First-principles data

Calculations on GaAlN₂ (No. 160) with DFT (LDA) yield a volume of the conventional unit cell (hexagonal axes) of 128.4 Å³ and a number of formula units Z of 3.
Calculations on Cr₂Fe₅Pd₃ (No. 10) with DFT-PBEsol (remark: doubtful) yield a volume of the conventional unit cell (Z = 1) of 122.6 Å³.
With DFT-r2SCAN, we obtain for MoCo8 (I4/mmm) (remark: doubtful) a volume of the conventional unit cell of 204.0 Å³ and a number of formula units Z of 2.
Calculations on Rb₂NaAsCl₆ (No. 225) with r2SCAN+rVV10 yield a volume of the conventional unit cell (Z = 4) of 1091 Å³.
With r2SCAN+rVV10, we obtain for RhPdZnGa (No. 216) a volume of the conventional unit cell of 216.8 Å³ and a number of atoms in the cell of 16.
With DFT-r2SCAN, we obtain for Sc2HfFe6 (I41/amd) a volume of the conventional unit cell of 522.0 Å³ and a number of formula units Z of 4.
Calculations on LaAgPbSb (No. 129) with DFT (LDA) yield a volume of the conventional unit cell of 205.1 Å³ and a number of formula units Z of 2.
Calculations on Li₂Ga₂Se₃S (No. 5) with DFT-HSE06 yield a volume of the conventional unit cell of 360.3 Å³, a number of formula units Z of 2 and a volume per atom of 22.52 Å³.
With DFT-PBEsol, we obtain for Ru₃CoAl₄ (No. 139) a volume of the conventional unit cell (Z = 2) of 204.0 Å³.
Calculations on Na₂AuCl (No. 225) with DFT-HSE06 yield a volume of the conventional unit cell of 376.9 Å³ and a number of atoms in the cell of 16.
With DFT-r2SCAN, we obtain for RuPt (No. 59) a volume of the conventional unit cell (Z = 2) of 57.52 Å³.
Calculations on NaLi2Fe(CO3)(PO4) (P21) with r2SCAN+U yield a volume of the conventional unit cell of 277.4 Å³, a number of formula units Z of 2 and a volume per atom of 10.67 Å³.